r2SCAN+U predicts that Fe₇Mg₂O₁₂ (C2/c) has an electron density of states mass of 4.2 m_e, an effective density of conduction states at 300 K of 2.1e+20 per cm³, a distance to the next conduction band of its spin of 0.00 eV, a distance to the conduction bottom of the other spin of 0.39 eV, a hole mass of 4.8 m_e and a hole density of states mass of 4.0 m_e.

r2SCAN+rVV10 gives Cd₂P₂Se₆ (R3̄) an electron density of states mass of 0.28 m_e, an effective density of conduction states at 300 K of 3.7e+18 per cm³, a distance to the next conduction band of 0.80 eV, a hole mass of 0.92 m_e, a hole density of states mass of 3.9 m_e and an effective density of valence states at 300 K of 1.9e+20 per cm³.

r2SCAN+rVV10 predicts that AlLiPo₂ (I4̄2d) has an electron density of states mass of 0.15 m_e, an effective density of conduction states at 300 K of 1.5e+18 per cm³, a distance to the next conduction band of 0.43 eV, a hole mass of 0.54 m_e, a hole density of states mass of 0.55 m_e and an effective density of valence states at 300 K of 1e+19 per cm³.

r2SCAN+U+rVV10 predicts that WTeCl₉ (P1̄) has an electron density of states mass of 5.2 m_e, an effective density of conduction states at 300 K of 3e+20 per cm³, a distance to the next conduction band of its spin of 0.00 eV, a distance to the conduction bottom of the other spin of 0.51 eV, a hole mass of 4.2 m_e and a hole density of states mass of 2.1 m_e.

r2SCAN+rVV10 predicts that TaCu₂RbSe₄ (Ama2) has an electron density of states mass of 3.8 m_e, an effective density of conduction states at 300 K of 1.9e+20 per cm³, a distance to the next conduction band of 0.00 eV, a hole mass of 1.3 m_e, a hole density of states mass of 2.1 m_e and an effective density of valence states at 300 K of 7.6e+19 per cm³.

DFT (r2SCAN) gives Pd₅Sr₁₅O₂₄ (C2) an electron density of states mass of 7.4 m_e, an effective density of conduction states at 300 K of 5.1e+20 per cm³, a distance to the next conduction band of its spin of 0.01 eV, a hole mass of 44 m_e, a hole density of states mass of 13 m_e and an effective density of valence states at 300 K of 1.2e+21 per cm³.

r2SCAN+rVV10 gives C₉H₁₀N₄O₂ (P1̄) an electron density of states mass of 4.4 m_e, an effective density of conduction states at 300 K of 2.3e+20 per cm³, a distance to the next conduction band of 0.01 eV, a hole mass of 4.9 m_e, a hole density of states mass of 6.1 m_e and an effective density of valence states at 300 K of 3.8e+20 per cm³.

DFT (r2SCAN) predicts that Li2Mg3H8 (Cmce) has an electron density of states mass of 0.66 m_e, an effective density of conduction states at 300 K of 1.3e+19 per cm³, a distance to the next conduction band of 0.60 eV, a hole mass of 1.6 m_e, a hole density of states mass of 2.1 m_e and an effective density of valence states at 300 K of 7.8e+19 per cm³.

DFT (r2SCAN) gives NpCm2N4 (Pbam) an electron density of states mass of 1.1 m_e, an effective density of conduction states at 300 K of 2.9e+19 per cm³, a distance to the next conduction band of its spin of 0.00 eV, a distance to the conduction bottom of the other spin of 0.84 eV, a hole mass of 0.63 m_e and a hole density of states mass of 0.88 m_e.

DFT (r2SCAN) gives RbLiSO4 (P21/c) an electron density of states mass of 0.58 m_e, an effective density of conduction states at 300 K of 1.1e+19 per cm³, a distance to the next conduction band of 0.26 eV, a hole mass of 44 m_e, a hole density of states mass of 23 m_e and an effective density of valence states at 300 K of 2.8e+21 per cm³.

r2SCAN+rVV10 gives ordered SiTe₀.₅Se₁.₅ (Cm) an electron density of states mass of 0.66 m_e, an effective density of conduction states at 300 K of 1.3e+19 per cm³, a distance to the next conduction band of 1.57 eV, a hole mass of 1.5 m_e, a hole density of states mass of 2.5 m_e and an effective density of valence states at 300 K of 9.7e+19 per cm³.

r2SCAN+rVV10 gives C₆H₇Br₂NO (P2₁/c) an electron density of states mass of 4.9 m_e, an effective density of conduction states at 300 K of 2.7e+20 per cm³, a distance to the next conduction band of 0.03 eV, a hole mass of 5.6 m_e, a hole density of states mass of 4.7 m_e and an effective density of valence states at 300 K of 2.6e+20 per cm³.

r2SCAN+rVV10 gives KIO2Cl2 (Cmcm) an electron density of states mass of 6.5 m_e, an effective density of conduction states at 300 K of 4.1e+20 per cm³, a distance to the next conduction band of 0.00 eV, a hole mass of 4.5 m_e, a hole density of states mass of 13 m_e and an effective density of valence states at 300 K of 1.2e+21 per cm³.

r2SCAN+U+rVV10 predicts that MoTlH₂Cl₈ (P1̄) has an electron density of states mass of 1.9 m_e, an effective density of conduction states at 300 K of 6.3e+19 per cm³, a distance to the next conduction band of its spin of 0.14 eV, a distance to the conduction bottom of the other spin of 0.76 eV, a hole mass of 2.9 m_e and a hole density of states mass of 2.3 m_e.

DFT (r2SCAN) gives ordered Rb₀.₅Na₀.₅F (P4/nmm) an electron density of states mass of 0.52 m_e, an effective density of conduction states at 300 K of 9.3e+18 per cm³, a distance to the next conduction band of 1.78 eV, a hole mass of 4.3 m_e, a hole density of states mass of 27 m_e and an effective density of valence states at 300 K of 3.5e+21 per cm³.

r2SCAN+U gives Ti₂FeO₅ (C2/c) an electron density of states mass of 8.4 m_e, an effective density of conduction states at 300 K of 6.1e+20 per cm³, a distance to the next conduction band of its spin of 0.00 eV, a hole mass of 5.4 m_e, a hole density of states mass of 6.7 m_e and an effective density of valence states at 300 K of 4.4e+20 per cm³.